crystal  symmetry  method  remark  result
Co5Ni2SiGe3  P-6m2  GGA-PBEsol  another spin order may be lower  total spin moment 2.15 μB per formula unit
LuGaO3  #185  r2SCAN0  -  total spin moment per formula unit 0.00 μB
LaAs2P3  #11  r²SCAN  -  net moment 0.00 μB/formula unit
Ba2TiReO6  #166  r2SCAN+U  -  total magnetic moment per formula unit 0.00 μB
K4Ba5W7O28  P-4  r²SCAN  -  total magnetic moment 0.00 μB/formula unit
K5AuAs2  P63/mmc  r²SCAN  -  magnetic moment per formula unit 0.00 μB
Na2SbAsS4  P21  r2SCAN+rVV10  -  total magnetic moment 0.00 μB per formula unit
LuZnGaO4  #10  r2SCANh  -  M_tot 0.00 μB per formula unit